Simulation summary

DFT (r2SCAN) gives monoclinic CrAs2 (chromium arsenide) (space group C2/m, monoclinic) a min. NN distance for Cr of 2.445 Å.